Computed values

Formula; Space group; Case; Functional; Phonon thermal conductivity (κph) [W m⁻¹ K⁻¹]; Isotopically pure lattice thermal conductivity [W m⁻¹ K⁻¹]; κL at 100 nm grain size [W m⁻¹ K⁻¹]; Lattice contribution to the thermal diffusivity [mm²/s]; Volumetric heat capacity at constant volume [MJ/(m³ K)]; Heat-capacity-weighted phonon–phonon linewidth in per cent of frequency
RbLa2NbO6; C2/m, No. 12; T/K = 600; r2SCAN; 2.0; 2.0; 1.7; 0.82; 2.42; 5.5
NbV2Al; Fm-3m, No. 225; T/K = 300; r2SCAN; 62; 62; 35; 26; 2.40; 0.25